DFT results

| formula | symmetry | theory | remark | result |
|---|---|---|---|---|
| Ta3SI7 | P3m1 | r2SCAN+rVV10 | - | unit-cell volume 335.7 Å³; number of atoms in the cell 11 |
| WCl2 | #64 | r²SCAN | - | unit cell volume (Z = 24) 1933 Å³; volume per atom 26.85 Å³ |
| double perovskite WMnBa2O6 | - | vdW-DF-cx | not the ground state | cell volume V 550.4 Å³; number of atoms in the cell 40 |
| AlMoWNi | #216 | DFT-LDA | - | unit cell volume (16 atoms) 220.4 Å³; volume per atom 13.78 Å³ |
| Ta2LiNaO6 | #146 | DFT-LDA | - | cell volume V (hexagonal axes) 329.7 Å³; number of formula units Z 3; volume per atom 10.99 Å³ |
| AuVNb | #65 | r²SCAN | - | unit-cell volume (Z = 4) 193.5 Å³; volume per atom 16.13 Å³ |
| A15 V3Ge | - | OFR2 | - | unit cell volume (Z = 2) 105.0 Å³ |
| TiYSi | #62 | r²SCAN | - | unit cell volume 247.8 Å³; number of formula units Z 4 |